Calculated properties

DFT (PBEsol) gives monoclinic CsRbCdZn2O4 (Cm) a cell volume (Z = 2) of 296.8 Å³.
DFT (PBE) gives monoclinic Ti5Nb (Cm) a volume of the conventional unit cell of 210.5 Å³ and a number of formula units Z of 2.
PET-OMAD-S (machine-learned potential) predicts that cubic MgLa3O (Pm-3m) has a cell volume (5 atoms) of 132.2 Å³.
r2SCAN meta-GGA predicts that alpha-copper pyroarsenate has a unit-cell volume (Z = 4) of 553.5 Å³.
HSE06 hybrid DFT predicts that orthorhombic Nb8Ga (Fmmm) has a unit cell volume of 632.4 Å³, a number of atoms in the cell of 36 and a volume per atom of 17.57 Å³.
PET-OMat-S (machine-learned potential) predicts that tetragonal BaCaZr2O6 (P4/mmm) has a unit-cell volume of 146.6 Å³ and a number of formula units Z of 1.
r2SCAN meta-GGA gives Lu2MnNi2 (Immm) a cell volume (10 atoms) of 176.9 Å³.
DFT (PBEsol) gives 2H-copper scandium oxide (P63/mmc) a unit cell volume (8 atoms) of 100.9 Å³.
r2SCAN meta-GGA gives monoclinic Zr2NiS (P21/m) a unit cell volume (Z = 2) of 130.7 Å³ and a volume per atom of 16.34 Å³.
AM05 gives Sr2Pb4Sb3As (Cm) a cell volume (20 atoms) of 671.9 Å³ and a volume per atom of 33.60 Å³.
r²SCAN+rVV10 predicts that Cs3TaTe2S2 (Pnma) has a conventional cell volume of 1338 Å³, a number of formula units Z of 4 and a volume per atom of 41.82 Å³.
HSE06 hybrid DFT predicts that hexagonal TaNiAs (P63/mmc) has a unit-cell volume of 85.76 Å³ and a number of formula units Z of 2.
r2SCAN meta-GGA gives orthorhombic InGaAs2 (Pmm2) a conventional cell volume of 102.1 Å³ and a number of formula units Z of 1.
r2SCAN meta-GGA gives tetragonal Cs3Ag2Cl3Br2 (I4/mmm) a volume of the unit cell of 744.9 Å³ and a number of atoms in the cell of 20.
r2SCAN meta-GGA predicts that orthorhombic Hf3CuBe5 (Cmc21) has a cell volume of 484.2 Å³, a number of atoms in the cell of 36 and a volume per atom of 13.45 Å³.
r2SCAN meta-GGA gives rhombohedral Fe3Co4Ga (R-3m) a unit cell volume (hexagonal axes) of 274.3 Å³, a number of atoms in the cell of 24 and a volume per atom of 11.43 Å³.
DFT (PBE) gives cubic Fe2O (Pn-3m) a unit cell volume of 78.00 Å³ and a number of atoms in the cell of 6.
SevenNet-l3i5 (machine-learned potential) predicts that CsScS2 (P63/mmc) has a volume of the unit cell of 208.8 Å³, a number of atoms in the cell of 8 and a volume per atom of 26.10 Å³.
r²SCAN+rVV10 predicts that triclinic NaYbP2S6 (P-1) has a conventional cell volume (20 atoms) of 461.8 Å³ and a volume per atom of 23.09 Å³.
PET-OMAD-S (machine-learned potential) gives monoclinic SrCa2Ag2Zn (C2/m) a conventional cell volume (24 atoms) of 609.3 Å³.
r²SCAN+rVV10 gives triclinic C15H12F3N3 (P-1) a volume of the conventional unit cell (66 atoms) of 617.1 Å³.
PBE+U predicts that rhombohedral KCo3Al8O17 (R3m) has a cell volume (hexagonal axes, 87 atoms) of 949.2 Å³ and a volume per atom of 10.91 Å³.
r²SCAN+U gives orthorhombic Ce2NCl2F (Ibam) a unit cell volume of 475.9 Å³, a number of atoms in the cell of 24 and a volume per atom of 19.83 Å³.
r²SCAN+rVV10 gives orthorhombic Y2TeS2 (Immm) a volume of the conventional unit cell (Z = 2) of 298.7 Å³ and a volume per atom of 29.87 Å³.
r2SCAN meta-GGA predicts that tetragonal RbBa2SbO (P4/mmm) has a cell volume of 160.4 Å³, a number of atoms in the cell of 5 and a volume per atom of 32.08 Å³.
AM05 predicts that rhombohedral Ga2AlBAs4 (R3m) has a volume of the unit cell (hexagonal axes) of 492.2 Å³ and a number of formula units Z of 3.
DFT (PBEsol) gives monoclinic Hf2ZrTiSi4 (Pm) a unit cell volume of 130.7 Å³, a number of atoms in the cell of 8 and a volume per atom of 16.34 Å³.
r²SCAN+rVV10 gives tetragonal CsAl(CN2)2 (I-42d) a cell volume V (Z = 4) of 653.4 Å³.
r2SCAN meta-GGA gives simple cubic bismuth a volume of the unit cell (1 atom) of 34.45 Å³.
r²SCAN+rVV10 predicts that rhombohedral NaSc3Cl8 (R-3m) has a volume of the conventional unit cell (hexagonal axes) of 848.9 Å³ and a number of formula units Z of 3.
DFT (PBEsol) gives monoclinic Nb2Mo3 (C2/m) a unit cell volume (Z = 2) of 160.9 Å³.
r²SCAN+U predicts that monoclinic Zn3FeO4 (P21) has a unit cell volume (Z = 2) of 191.8 Å³.